DFT results

| Formula | Symmetry | Functional | on-site magnetic moment m_Pa [Bohr magnetons] |
|---|---|---|---|
| Rb₂PaSb₂S₆ | C2/m, No. 12 | r²SCAN+rVV10 | 0.92 |